Computed values

According to PET-MAD-S 1.6 (machine-learned potential), Ge5Si9 (R3m) has a cell volume (hexagonal axes, Z = 3) of 883.6 Å³.
According to r²SCAN, CaAuInGa intermetallic (C2/m) has a cell volume of 345.3 Å³ and a number of formula units Z of 4.
According to r²SCAN, scandium zirconium chloride (Sc$_2$ZrCl$_4$) (P2$_1$/m) has a cell volume (Z = 2) of 350.3 Å³.
At the r2SCAN+rVV10 level, Rb$_6$Ba$_3$P$_4$S$_{16}$ (P$\bar{4}$2m) shows a cell volume (29 atoms) of 830.8 Å³ and a volume per atom of 28.65 Å³.
At the GGA-PBE level, Mn$_3$Co$_3$Ga$_2$ intermetallic (R$\bar{3}$m) (remark: doubtful) shows a cell volume (hexagonal axes) of 294.8 Å³ and a number of atoms in the cell of 24.
According to HSEsol, Zr$_3$Te$_2$S$_2$Cl$_4$ (P2/m) has a cell volume (11 atoms) of 319.1 Å³.
According to GGA-PBE, NbSiC$_2$ (P3m1) has a cell volume of 148.2 Å³, a number of formula units Z of 3 and a volume per atom of 12.35 Å³.
According to GGA-PBEsol, zinc indium lead chloride (ZnIn$_2$PbCl$_6$) (R3) has a cell volume (hexagonal axes, Z = 3) of 828.1 Å³.
According to PBEsol+D3, AlN (F-43m) has a cell volume of 83.56 Å³ and a number of atoms in the cell of 8.
According to rMS-RPBEl, cesium rubidium sulfide (CsRbS$_2$) (Imm2) has a cell volume of 359.4 Å³ and a number of atoms in the cell of 8.
According to r²SCAN, Ag$_2$AuZn$_2$ intermetallic (C2/m) has a cell volume (Z = 4) of 320.0 Å³.
At the rev-vdW-DF2 level, niobium palladium selenide (Nb$_7$PdSe) (P4/nmm) shows a cell volume of 321.8 Å³ and a number of atoms in the cell of 18.